DFT results

crystal; space group; functional; result
hexagonal MoAs; No. 194; DFT-PBE; volume of the unit cell (Z = 2) 65.55 Å³
hexagonal TbSc4S5; No. 194; DFT (r2SCAN); "volume of the unit cell 372.4 Å³; number of formula units Z 2"
triclinic Na2InSbIBr5; No. 1; DFT (LDA); volume of the unit cell (10 atoms) 303.9 Å³
orthorhombic CoO2; No. 60; r2SCAN+U; "volume of the unit cell 101.0 Å³; number of atoms in the cell 12"
ScZr8Co9Ni3Sn9; P31m; DFT (r2SCAN); volume of the unit cell (30 atoms) 525.9 Å³
trigonal Cs3Sb2Br9; No. 164; DFT-PBE; volume of the unit cell (14 atoms) 570.9 Å³
orthorhombic CuCrZrS4; No. 74; DFT (r2SCAN); volume of the unit cell (Z = 4) 527.8 Å³
SiO2; Cc; SevenNet-l3i5 (machine-learned potential); volume of the unit cell (24 atoms) 379.8 Å³